## La4 O19 Re6 in I23
DFT-r2SCAN results
bulk modulus: 134 GPa

## Lu3 S2 in R-3m
PET-OMat-S (machine-learned potential) results
bulk modulus: 79 GPa

## ErTc2 in P63/mmc
DFT-r2SCAN results
bulk modulus: 183 GPa

## AlB2-type VB2 in P6/mmm
DFT-r2SCAN results
bulk modulus: 296 GPa
lab value: bulk modulus 322 GPa

## Ge1 Mn1 Tm1 in Pnma
DFT-r2SCAN results
bulk modulus: 87 GPa

## Sr2Pt3Zn4Sn in P-4m2
DFT-r2SCAN results
bulk modulus: 89 GPa

## titanium aluminum carbide 312 in P63/mmc
optB88-vdW results
bulk modulus: 158 GPa
lab value: bulk modulus 165 GPa (sound velocities)

## Ca2 Ge4 Pd1 Pt1 in Amm2
DFT-r2SCAN results
bulk modulus: 70 GPa

## CaBi(BO3)2 in R-3
DFT-r2SCAN results
bulk modulus: 105 GPa

## Pt17Te31 in P3m1
r²SCAN+rVV10 results
bulk modulus: 66 GPa

## delafossite CuCoO2
r²SCAN+U results
bulk modulus: 205 GPa

## FeSO4 in Pnma
r²SCAN+U results
bulk modulus: 76 GPa

## Ba1 O4 Pt3 in Pm-3n
DFT-r2SCAN results
bulk modulus: 184 GPa

## Sc6Ni16Si7 G-phase
DFT-r2SCAN results
bulk modulus: 176 GPa

## Ta1 Ti1 Zn2 in P4/mmm
MACE-MPA-0 (machine-learned potential) results
bulk modulus: 143 GPa

## Li2 Mg1 Zn1 in Fm-3m
vdW-DF-cx results
bulk modulus: 41 GPa

## Eu2 Ge1 Sn1 Zn2 in P-6m2
DFT-r2SCAN results
remark: doubtful: it relaxed to a cell whose proportions differ from the given one's by over 8%
bulk modulus: 49 GPa

## Cd1 Ge1 K2 in Cmcm
DFT (LDA) results
bulk modulus: 22 GPa

## Br1 P1 Zn2 in I-42d
DFT-PBEsol results
bulk modulus: 49 GPa

## Sc5Si4 in P41212
DFT-r2SCAN results
bulk modulus: 96 GPa

## Sc3Ni6Si2 in Im-3m
DFT-r2SCAN results
bulk modulus: 149 GPa

## AgFe4F14 in P-1
r²SCAN+U results
bulk modulus: 21 GPa

## C1 N1 Nb1 Zr1 in Pmm2
PET-OMat-S (machine-learned potential) results
bulk modulus: 243 GPa

## D03 Fe3Ga
DFT (LDA) results
bulk modulus: 216 GPa